Ca2ZnN2 [I4/mmm], Zn on N's site | r2SCAN with HSE06 band edges (remark: further charges may be stable) | transition level ε(3+/+) measured from the VBM: 0.44 eV | transition level ε(3+/+) measured down from the CBM: 1.21 eV | transition level ε(+/0) measured from the VBM: 1.19 eV | transition level ε(+/0) measured down from the CBM: 0.46 eV
Ag2PO3F [#15], carbon-for-oxygen substitution, site 8f at 0.18 0.34 0.32 | r2SCAN with HSE06 band edges | transition level ε(+/0) measured from the VBM: 0.98 eV | transition level ε(+/0) measured down from the CBM: 1.69 eV | transition level ε(0/-) measured from the VBM: 1.85 eV | transition level ε(0/-) measured down from the CBM: 0.82 eV | transition level ε(-/2-) measured from the VBM: 2.58 eV | transition level ε(-/2-) measured down from the CBM: 0.09 eV
Sr2Bi3 [#52] | HSE06 + spin-orbit coupling | thermopower S (undoped, T = 300 K): -6 μV/K | thermopower S (undoped, T = 600 K): -11 μV/K | thermopower S (undoped, T = 900 K): -14 μV/K
NaAlTe2 [#140] | r²SCAN | calculated density: 4.30 g/cc | energy relative to the most stable decomposition products: 12 meV atom⁻¹ | cohesive energy per atom: 3.13 eV/atom
CuAlGeS4 [#82] | HSE | theoretical band gap E_g: 2.97 eV
GaSb, zinc diffusing interstitially, q = 0 | HSE (remark: At the lowest form or the saddle a carrier is only weakly bound, and spreads over much of the supercell) | ΔE_m for 3D migration: 1.57 eV
Hf4Al11Si [#47] | r²SCAN | elastic tensor component C44: 87.5 GPa | elastic tensor component C55: 86.9 GPa | elastic tensor component C66: 105 GPa
V4AuSnC2 [#187] | PET-OMAD-S (machine-learned potential) | bulk modulus B_0: 176 GPa
Rh4Zn3In [R-3m] | r²SCAN | volume-normalized absorption cross section of a small nanosphere in water (400–700 nm): 19 μm²/μm³ | volume-normalized absorption cross section of a small nanosphere in water (700–1350 nm): 8.0 μm²/μm³
Mg4Ti3VN8 [#194] | r²SCAN | ΔE_f: -1.45 eV/atom
BaMg2LaFe [#123] | GGA-PBEsol | electronic DOS in a window of about ±0.2 eV centered on the Fermi energy: 0.926 states/eV per atom
Ti4Zn3Al [#47] | r²SCAN (remark: metallic, and in good metals electrons carry most of the heat) | bulk modulus divided by modulus of rigidity: 1.70 | speed of longitudinal sound waves: 6.09 km s⁻¹ | transverse wave speed c_T: 3.50 km s⁻¹ | Debye-averaged speed of sound: 3.89 km s⁻¹ | T_D: 463 K | lower limit of lattice thermal conductivity: 1.2 W/m-K